With r²SCAN+U+rVV10 shifted to the HSE06 gap, we obtain for trigonal Cs2CaMnI6 (P-3m1, No. 164) a photon energy at which the direct absorption coefficient reaches 1 μm⁻¹ of 4.09 eV, a computed absorption threshold measured from the band-gap energy of 0.31 eV, a photon energy at which the direct absorption coefficient reaches 10 μm⁻¹ of 4.46 eV, an absorption coefficient at 589 nm from direct transitions of 0.00 per μm and an ideal PCE at 0.5 μm absorber thickness (direct transitions only) of 0.1 %.
With r²SCAN+rVV10 shifted to the HSE06 gap, we obtain for orthorhombic C3H7CdCl2NO2 (Pna21, No. 33) a photon energy at which the direct absorption coefficient reaches 1 μm⁻¹ of 6.15 eV, a computed absorption threshold measured from the band-gap energy of 0.34 eV, a photon energy at which the direct absorption coefficient reaches 10 μm⁻¹ of 6.40 eV, an absorption coefficient at 589 nm from direct transitions of 0.00 per μm and an ideal PCE at 0.5 μm absorber thickness (direct transitions only) of 0.0 %.